Compound, Space group, Theory, Remark, Result
Hg-Ag-Pd compound Hg4Ag4Pd, I4/mmm, MACE-MPA-0 (machine-learned potential), -, formation energy from the elements 0.01 eV/atom
amorphous Sb0.25Te0.38Se0.37, -, r²SCAN+rVV10, a learned potential made the glass; this method failed its lab check; its conductivities tend to be low, Allen–Feldman κ at 100 K 0.142 W/mK; Allen–Feldman κ at 150 K 0.149 W/mK; Allen–Feldman κ at 200 K 0.151 W/mK; Allen–Feldman κ at 250 K 0.152 W/mK; Allen–Feldman κ at 400 K 0.154 W/mK; Allen–Feldman κ at 500 K 0.154 W/mK